Computed values

crystal; space group; system; method; result
tetragonal AlY2La; P4/mmm, tetragonal; -; DFT (r2SCAN); "shear modulus 26.6 GPa; Young's modulus 65.9 GPa; Poisson ratio 0.24; density 4.85 g/cm³; hydrostatic bulk modulus 42.1 GPa; universal anisotropy index 3.5"
orthorhombic Al4CoFe3; Cmmm, orthorhombic; -; DFT (r2SCAN); "shear modulus 97 GPa; Young's modulus 239 GPa"
Rh3Ir5; Pmm2; -; DFT (r2SCAN); "shear modulus 210 GPa; Young's modulus 524 GPa; Poisson ratio 0.24; density 18.8 g/cm³; hydrostatic bulk modulus 342 GPa; universal anisotropy index 0.20"
tetragonal GaIn2Zr; I4/mmm, tetragonal; -; DFT (r2SCAN); "shear modulus 62.9 GPa; Young's modulus 154 GPa; Poisson ratio 0.22; density 7.86 g/cm³; hydrostatic bulk modulus 92.8 GPa; universal anisotropy index 0.53"
MgCoSnO4; Imma; -; r²SCAN+U; "shear modulus 65.5 GPa; Young's modulus 172 GPa; Poisson ratio 0.31; density 5.40 g/cm³; hydrostatic bulk modulus 152 GPa; universal anisotropy index 0.60"
triclinic Zr6MgN; P-1, triclinic; -; DFT (r2SCAN); "shear modulus 39.2 GPa; Young's modulus 102 GPa; Poisson ratio 0.30; density 5.82 g/cm³; hydrostatic bulk modulus 82.8 GPa; universal anisotropy index 1.5"
cubic Zn6Ru; Fm-3m, cubic; nonmagnetic calculation; DFT (r2SCAN); "shear modulus 54.7 GPa; Young's modulus 143 GPa"
trigonal Mn8Ti3Zr; P3m1, trigonal; -; DFT (PBEsol); "shear modulus 59 GPa; Young's modulus 162 GPa"
hexagonal TiAlLa3S7; P63, hexagonal; -; DFT (r2SCAN); "shear modulus 30.1 GPa; Young's modulus 77.3 GPa; Poisson ratio 0.28; density 4.27 g/cm³; hydrostatic bulk modulus 59.2 GPa; universal anisotropy index 0.20"
tetragonal CuPt6Nb; P4/mmm, tetragonal; -; DFT (r2SCAN); "shear modulus 90.6 GPa; Young's modulus 243 GPa; Poisson ratio 0.34; density 18.3 g/cm³; hydrostatic bulk modulus 255 GPa; universal anisotropy index 0.33"
tetragonal Mn3Ag2Sr4O8Se2; I4/mmm, tetragonal; -; DFT (r2SCAN); "shear modulus 53.7 GPa; Young's modulus 137 GPa; Poisson ratio 0.28; density 6.04 g/cm³; hydrostatic bulk modulus 102 GPa; universal anisotropy index 0.60"
tetragonal In3AgSb2Te2; P-4m2, tetragonal; -; r²SCAN+rVV10; "shear modulus 17 GPa; Young's modulus 46 GPa"